formula	symmetry	system	functional	net moment [μB per atom]
Fe4SnZr	F-43m	-	r²SCAN	1.61
C4H12Br4FeAs	F-43m	+1.5% shear strain between [001] and [110]	r2SCAN+rVV10	0.23
AlLu2Ni2	Immm	-	r²SCAN	0.00
Ag2Se4Tl2U	C2/m	-	r2SCAN+rVV10	0.22
Pt2TaTi	P4/mmm	-	r²SCAN	0.00
LaAg8Ga4	I4/mcm	-	GGA-PBEsol	0.00
Lu2IrCrO8	Cmmm	-	GGA-PBEsol	0.23
Cr2NiRu	P4/mmm	-	r²SCAN	0.00